{"compound": "ZnHg6S2Se5", "space_group": "R3m, #160", "method": "GGA-PBEsol", "elastic stiffness constant C44 [GPa]": 13.81, "Poisson's ratio (Hill)": 0.370, "longitudinal sound speed in the polycrystalline material [km s⁻¹]": 3.150, "S-wave velocity of the polycrystalline material [km s⁻¹]": 1.431, "Debye temperature derived from elastic moduli [K]": 160.4}